Calculated properties

Compound  Symmetry  Functional  Result
InAlPSb  No. 25  SevenNet-l3i5 (machine-learned potential)  volume of the unit cell 112.3 Å³; number of formula units Z 1; volume per atom 28.07 Å³
BaCu₂InS₄  No. 121  r²SCAN  unit cell volume (Z = 2) 357.4 Å³
Y₃HfAl₈  No. 156  r2SCAN+SOC  conventional cell volume 232.6 Å³; number of formula units Z 1; volume per atom 19.38 Å³
MgCdO₂  No. 166  SCAN  volume of the conventional unit cell (hexagonal axes) 133.6 Å³; number of formula units Z 3